First-principles data

## α-quartz SiO2 (P3221)
SevenNet-0+D3(BJ) (machine-learned potential) results
volume of the unit cell: 113.6 Å³
number of atoms in the cell: 9

## rhombohedral Y$_{6}$NbO$_{12}$ (R-3)
MACE-MPA-0 (machine-learned potential) results
unit cell volume (hexagonal axes): 797.8 Å³
number of atoms in the cell: 57
volume per atom: 14.00 Å³

## tetragonal LuRu$_{2}$Si$_{2}$ (I4/mmm)
r2SCAN meta-GGA results
cell volume V: 161.2 Å³
number of atoms in the cell: 10

## tetragonal BeMgCd$_{2}$Te$_{4}$ (P-42m)
r2SCAN+D3(BJ) results
unit-cell volume: 246.2 Å³
number of formula units Z: 1
volume per atom: 30.78 Å³